Simulation summary

## Bi5Ru2O12 in No. 12, j: 0.2, double counting: following, bands: r2scan, kelvin: 600
r²SCAN+DMFT at 600 K with J = 0.2 eV results
share of the density of states projected onto magnetic ions at the poorer gap edge in dynamical mean-field theory (0 if there is no gap or a wide band sets it): 0.00 %

## Mn2AlC in R-3m, double counting: fixed, bands: r2scan, kelvin: 600
r²SCAN+DMFT at 600 K with a fixed double counting results
share of the density of states projected onto magnetic ions at the poorer gap edge in dynamical mean-field theory (0 if there is no gap or a wide band sets it): 0.00 %

## Sr7Ni2Pd15 in P-3m1, double counting: fixed, bands: r2scan, kelvin: 600
r²SCAN+DMFT at 600 K with a fixed double counting results
share of the density of states projected onto magnetic ions at the poorer gap edge in dynamical mean-field theory (0 if there is no gap or a wide band sets it): 0.00 %

## FePd2Au in No. 139
r²SCAN+DMFT at 600 K with a fixed double counting results
share of the density of states projected onto magnetic ions at the poorer gap edge in dynamical mean-field theory (0 if there is no gap or a wide band sets it): 0.00 %
DMFT average long-lived local moment per Fe atom: 2.93 μ_B

## Sr7Ru8O24 in P4/mmm, double counting: following, bands: pbesol, kelvin: 600
PBEsol+DMFT at 600 K results
share of the density of states projected onto magnetic ions at the poorer gap edge in dynamical mean-field theory (0 if there is no gap or a wide band sets it): 0.00 %

## GaCr3S6 in P3m1
PBEsol+DMFT at 600 K with a fixed double counting results
share of the density of states projected onto magnetic ions at the poorer gap edge in dynamical mean-field theory (0 if there is no gap or a wide band sets it): 54 %

## Mn2FeIrP2 in No. 26
r²SCAN+DMFT at 600 K with a fixed double counting results
share of the density of states projected onto magnetic ions at the poorer gap edge in dynamical mean-field theory (0 if there is no gap or a wide band sets it): 0.00 %

## NaMn3S6 in P-3m1
r²SCAN+DMFT at 600 K with a fixed double counting results
share of the density of states projected onto magnetic ions at the poorer gap edge in dynamical mean-field theory (0 if there is no gap or a wide band sets it): 0.00 %

## RuOs3O8 in Immm, double counting: following, bands: r2scan, kelvin: 600
r²SCAN+DMFT at 600 K results
share of the density of states projected onto magnetic ions at the poorer gap edge in dynamical mean-field theory (0 if there is no gap or a wide band sets it): 0.00 %
DMFT quasiparticle weight Z: 0.96

## CoCu7 in No. 225, double counting: fixed, bands: r2scan, kelvin: 600
r²SCAN+DMFT at 600 K with a fixed double counting results
share of the density of states projected onto magnetic ions at the poorer gap edge in dynamical mean-field theory (0 if there is no gap or a wide band sets it): 0.00 %

## Mg3MnCoNi in No. 216, double counting: fixed, bands: r2scan, kelvin: 600
r²SCAN+DMFT at 600 K with a fixed double counting results
share of the density of states projected onto magnetic ions at the poorer gap edge in dynamical mean-field theory (0 if there is no gap or a wide band sets it): 0.00 %

## K3MgHf2Ti2Te10 in No. 2, double counting: fixed, bands: r2scan, kelvin: 600
r²SCAN+DMFT at 600 K with a fixed double counting results
share of the density of states projected onto magnetic ions at the poorer gap edge in dynamical mean-field theory (0 if there is no gap or a wide band sets it): 0.00 %

## KFe4N4 in No. 87, double counting: fixed, bands: r2scan, kelvin: 600
r²SCAN+DMFT at 600 K with a fixed double counting results
share of the density of states projected onto magnetic ions at the poorer gap edge in dynamical mean-field theory (0 if there is no gap or a wide band sets it): 0.00 %

## CoNi in R-3m
r²SCAN+DMFT at 600 K with a fixed double counting results
share of the density of states projected onto magnetic ions at the poorer gap edge in dynamical mean-field theory (0 if there is no gap or a wide band sets it): 0.00 %
DMFT average long-lived local moment per Co atom: 0.69 μ_B

## YCo3Ni2 in P6/mmm
PBEsol+DMFT at 600 K with a fixed double counting results
share of the density of states projected onto magnetic ions at the poorer gap edge in dynamical mean-field theory (0 if there is no gap or a wide band sets it): 0.00 %
DMFT average long-lived local moment per Co atom: 0.75 μ_B

## BiNiO3 in No. 14
PBEsol+DMFT at 600 K results
share of the density of states projected onto magnetic ions at the poorer gap edge in dynamical mean-field theory (0 if there is no gap or a wide band sets it): 7 %

## ScFeC2 in No. 194, double counting: fixed, bands: pbesol, kelvin: 300
PBEsol+DMFT at 300 K with a fixed double counting results
share of the density of states projected onto magnetic ions at the poorer gap edge in dynamical mean-field theory (0 if there is no gap or a wide band sets it): 0.00 %

## Ir3Si in No. 140
r²SCAN+DMFT at 600 K with a fixed double counting results
share of the density of states projected onto magnetic ions at the poorer gap edge in dynamical mean-field theory (0 if there is no gap or a wide band sets it): 0.00 %

## NiPd2Ag in No. 123, double counting: fixed, bands: pbesol, kelvin: 600
PBEsol+DMFT at 600 K with a fixed double counting results
share of the density of states projected onto magnetic ions at the poorer gap edge in dynamical mean-field theory (0 if there is no gap or a wide band sets it): 0.00 %

## Sr7LaTi2V6O24 in No. 166, u: 5.7, double counting: following, bands: r2scan, kelvin: 600
r²SCAN+DMFT at 600 K with U = 5.7 eV results
share of the density of states projected onto magnetic ions at the poorer gap edge in dynamical mean-field theory (0 if there is no gap or a wide band sets it): 0.00 %

## Ti2VFe3Ge3 in Pnma, double counting: fixed, bands: pbesol, kelvin: 600
PBEsol+DMFT at 600 K with a fixed double counting results
share of the density of states projected onto magnetic ions at the poorer gap edge in dynamical mean-field theory (0 if there is no gap or a wide band sets it): 0.00 %